crystal	space group	theory	result
Na3Sr2US6	C2/m	r2SCAN+rVV10	U 6d electron count per atom (filled states) 2.7; U 5f electron count per atom (filled states) 2.8; mean energy of the filled uranium 5f states measured from the valence band edge -0.82 eV; S 3p electron count per atom (filled states) 5.0; mean energy of the filled sulfur 3p states measured from the valence band edge -1.71 eV
ScTiCoIr	F-43m	r²SCAN	Sc 3d electron count per atom (filled states) 2.0; centre of gravity of the occupied Sc 3d states with respect to the Fermi energy -2.78 eV; Ti 3d electron count per atom (filled states) 2.8; centre of gravity of the occupied Ti 3d states with respect to the Fermi energy -2.47 eV; Co 3d electron count per atom (filled states) 7.8; centre of gravity of the occupied Co 3d states with respect to the Fermi energy -2.31 eV
Mg2Ni2Cu	P4/mbm	r²SCAN	Ni 3d electron count per atom (filled states) 9.1; centre of gravity of the occupied Ni 3d states with respect to the Fermi energy -1.84 eV; Cu 3d electron count per atom (filled states) 9.8; centre of gravity of the occupied Cu 3d states with respect to the Fermi energy -3.02 eV
TaVO5	P2_1/c	r²SCAN	Ta 5d electron count per atom (filled states) 2.2; mean energy of the filled tantalum 5d states measured from the valence band edge -3.71 eV; V 3d electron count per atom (filled states) 2.9; mean energy of the filled vanadium 3d states measured from the valence band edge -3.33 eV; O 2p electron count per atom (filled states) 4.8; mean energy of the filled oxygen 2p states measured from the valence band edge -2.31 eV